Computed values

At the r2SCAN+rVV10 level, CuIn₅Se₈ in P4̄2m, tetragonal shows a Cu 3d electron count per atom (filled states) of 9.8, a mean energy of the filled copper 3d states measured from the valence band edge of -1.21 eV, an In 5s electron count per atom (filled states) of 1.0, a mean energy of the filled indium 5s states measured from the valence band edge of -6.47 eV, an In 5p electron count per atom (filled states) of 1.6 and a Se 4p electron count per atom (filled states) of 4.5.

At the r2SCAN+U+rVV10 level, Co2ClF3 in C2/m shows a heat of formation of -1.9 eV per atom.

At the r2SCAN meta-GGA level, AcO₄P in P2₁/c, monoclinic shows an O 2p electron count per atom (filled states) of 4.9 and a mean energy of the filled oxygen 2p states measured from the valence band edge of -2.35 eV.

At the r2SCAN with HSE06's shift level, a-Ge–Sb–Te–Se (46 at.% Ge, 22 at.% Sb, 15 at.% Te and 17 at.% Se) (remark: a learned potential made the glass) shows a refractive index at 1550 nm of 4.966.

According to r2SCAN meta-GGA, Cr₄Mo₃V in Pmmm, orthorhombic has a μ_V of -1.16 μ_B.

According to strained cells' levels (r2SCAN, without spin-orbit coupling), N₂SrZr in R3̄m, rhombohedral has a hole deformation potential of 3.6 eV.

At the HSE06 hybrid DFT level, cubic double perovskite AlNbO₆Sr₂ (+3% biaxial strain in the (111) plane, other dimensions held) shows a calculated E_g^dir of 4.376 eV, an elastic strain energy of 27.20 meV atom⁻¹ and a ⟨σ_∥⟩ (tension positive) of 11.95 GPa.

According to r2SCAN+U+rVV10, MgNbOF₅·4H₂O in P2₁, monoclinic has a volumetric mass density of 2.59 g/cm³ and an energy above the convex hull of competing phases of 4 meV atom⁻¹.

According to r2SCAN+rVV10, Br₂Cl₂In₂Pb in C2/m, monoclinic (+1.2% biaxial strain in the (001) plane) has a m_h* (harmonic average over directions) of 0.714 m₀, an elastic strain energy of 0.501 meV atom⁻¹ and a ⟨σ_∥⟩ (tension positive) of 0.158 GPa.

At the HSE06 hybrid DFT level, the (113̄) surface of double perovskite La₂NaO₆Os (O termination above 2 O, from the bulk band edges) shows a VBM depth below vacuum of 5.5 eV.

According to HSE06 hybrid DFT, the 1s core orbital of oxygen in BiO₂Y₂ in I4/mmm, tetragonal has a core-level binding energy referenced to the Fermi level of 529.30 eV.

At the r2SCAN+rVV10 level, ScSnTe₃ in P2₁/m, monoclinic shows an absorptive part ε_2 of the interband dielectric function averaged from 800 to 2500 nm of 11.

According to HSE06 hybrid DFT, BiK₂Tl in Pbcm, orthorhombic has a calculated band gap with SOC of 0.00 eV.

According to r2SCAN meta-GGA, Nb₃Ru₄Sn in Pmma, orthorhombic has a Nb 4d electron count per atom (filled states) of 4.0, an occupied Nb 4d band center relative to the Fermi level of -3.31 eV, a Ru 4d electron count per atom (filled states) of 7.3, an occupied Ru 4d band center relative to the Fermi level of -3.15 eV, a Sn 5s electron count per atom (filled states) of 1.2 and an occupied Sn 5s band center relative to the Fermi level of -9.20 eV.

According to r2SCAN meta-GGA, AgB₂O₆Zr in C2/c, monoclinic has a heat of formation of -2.4 eV per atom.

According to HSE06 hybrid DFT, hexagonal InNi₃ (-0.8% uniaxial strain along [0001]) has a total magnetic moment per atom of 0.4 μB/atom.

At the r2SCAN meta-GGA level, GaInMg₂Zn in P2₁/m, monoclinic shows a maximum ρλ over the transport axes of 20.1 ×10⁻¹⁶ Ω m².

According to HSE06 hybrid DFT, CsF₆IrTl in P312, trigonal has a calculated direct band gap of 1.95 eV.

According to r2SCAN meta-GGA, NbNi₅ in F4̄3m, cubic has a density of states at the Fermi energy of 0.59 per eV per atom.

According to GGA-PBEsol, the (100) surface of CuCd2InS4 in I-42m (8.5 Å film) has a calculated E_g^dir of 1.215 eV.

According to DFT-LDA, FeMn₃Pt₂ in P4/mmm, tetragonal has a mean density of states in a window of roughly ±0.2 eV centred on E_F of 1.001 states/eV per atom, a spin polarisation in the vicinity of the Fermi level of 43.83 %, a largest local magnetic moment (spin contribution) of 3.396 μ_B, a magnetocrystalline anisotropy energy (MAE, easy axis positive) of 0.285 meV atom⁻¹, a uniaxial magnetocrystalline anisotropy constant K_u (positive for easy axis) of 3.513 MJ/m³ and an orbital moment of the most magnetic element of 0.052 μ_B.

At the r2SCAN+SOC level, holes in BaAl2Si2 in Cmcm (remark: The undoped crystal's own electrons and holes change the coefficient by 10 μV/K or more up to 10²¹ per cm³ at 300 K, up to 10²¹ at 600 K and up to 10²¹ at 900 K, and the second set's often at heavier doping and lower temperature too. Those values, of which some even have their sign reversed, hang on the overlap, and on giving electrons and holes the same relaxation time. r2SCAN can close a real gap) shows a Seebeck coefficient S at T = 600 K and doping concentration 1e+18 cm⁻³ of -5 μV K⁻¹ and a Seebeck coefficient S at T = 600 K and doping concentration 1e+19 cm⁻³ of -5 μV K⁻¹.

According to r2SCAN+D3(BJ)-ATM+SOC, PdAg3Zn4 in P4/mmm has a V/N of 15 Å^3/atom.

At the r2SCAN+rVV10 with HSE06 band edges level, the point defect Al_Be in As₄BeCdSn₂ in I4̄, tetragonal (in the growth that favours it most) (remark: further charges may be stable) shows a defect formation energy of the +1 charge state for E_F at the valence band edge of -0.34 eV and a defect formation energy of the 0 charge state for E_F at the valence band edge of 0.49 eV.